[DFT (r2SCAN)] As₃CuIr₄La₂ (#115): states at the Fermi level per eV per atom of its element (La 5d) = 0.35, states at the Fermi level per eV per atom of its element (La 4f) = 0.068, states at the Fermi level per eV per atom of its element (Ir 5d) = 0.33, states at the Fermi level per eV per atom of its element (Cu 3d) = 0.15, states at the Fermi level per eV per atom of its element (As 4s) = 0.018, states at the Fermi level per eV per atom of its element (As 4p) = 0.17
[DFT (r2SCAN)] CoSSb (#61): mean static permittivity = 26.9, mean polar phonon = 31 meV, mean phonon = 28 meV
[r2SCAN with HSE06 band edges] AgBa₂Si₃ (#70), phosphorus at the silicon position, 16f (0.12, 0.47, 0.12), growth conditions giving the lowest defect formation energy: formation energy with Fermi level at valence band top (charge +1) = 0.29 eV, formation energy with Fermi level at valence band top (charge 0) = 0.45 eV
[r2SCAN+rVV10 shifted to the HSE06 gap] C₁₃H₁₈O₂ (#2): onset of direct absorption at 1 per μm = 5.78 eV, calculated onset above band gap = 0.00 eV, onset of direct absorption at 10 per μm = 5.82 eV, direct absorption at 589 nm = 0.00 per μm, efficiency of an ideal solar cell 0.5 μm thick by direct absorption = 0.0 %
[WC] AuF₄Na (#123): density of states within about 0.2 eV of the Fermi level = 0.159 states/eV per atom
[r2SCAN with HSE06 band edges] Sb2(SO4)3 (P21/c), interstitial Cu: transition level below conduction band (+3/+2) = 5.55 eV, transition level above valence band (+2/+1) = 1.88 eV, transition level below conduction band (+2/+1) = 3.70 eV, transition level above valence band (+1/0) = 3.95 eV, transition level below conduction band (+1/0) = 1.63 eV
[DFT (r2SCAN)] β-N₄Si₃, oxygen diffusing interstitially, doubly negative (remark: this method missed its lab check): migration barrier (along [0 0 1]) = 0.56 eV
[DFT (PBEsol)] TiNbMoSi5 (P4/mmm): lowest optical phonon at the zone centre (negative if imaginary) = -92.54 cm⁻¹